Calculated properties

With MACE-MPA-0 (machine-learned potential), we obtain for monoclinic Ca4Ba2Si3GeO14 in Pm a unit cell volume (24 atoms) of 391.3 Å³.
With rev-vdW-DF2, we obtain for orthorhombic Re2YSiC in Cmcm a unit cell volume (20 atoms) of 309.9 Å³.
Calculations on tetragonal FrLiHgTe2 (francium lithium mercury telluride) in I-4m2 with r2SCAN meta-GGA yield a unit cell volume of 351.9 Å³ and a number of formula units Z of 2.
Calculations on CsTiF4 in P4/mbm with r2SCAN meta-GGA yield a unit cell volume (Z = 2) of 205.2 Å³.
With r2SCAN meta-GGA, we obtain for Na6PuO6 in R-3 a unit cell volume (hexagonal axes) of 537.8 Å³, a number of formula units Z of 3 and a volume per atom of 13.79 Å³.
With r2SCAN+rVV10, we obtain for monoclinic Al5As3Se3 in Cm a unit cell volume (22 atoms) of 522.1 Å³.
Calculations on monoclinic HfTeSe4 in P2/m with r2SCAN+rVV10 yield a unit cell volume (6 atoms) of 160.7 Å³.
Calculations on zinc-blende GaP in F-43m with AM05 yield a unit cell volume of 161.1 Å³ and a number of atoms in the cell of 8.
With r2SCAN meta-GGA, we obtain for tetragonal LaLuScAu3 intermetallic in I4/mmm a unit cell volume of 535.1 Å³ and a number of atoms in the cell of 24.
With r2SCAN meta-GGA, we obtain for monoclinic LiNiO2 (lithium nickel oxide) in C2/c a unit cell volume (Z = 8) of 268.2 Å³ and a volume per atom of 8.380 Å³.
With DFT (PBE), we obtain for rhombohedral Al5NP2As2 in R3m a unit cell volume (hexagonal axes) of 591.0 Å³ and a number of formula units Z of 3.
Calculations on NaCl-type HgTe with MACE-MPA-0 (machine-learned potential) yield a unit cell volume of 235.7 Å³ and a number of atoms in the cell of 8.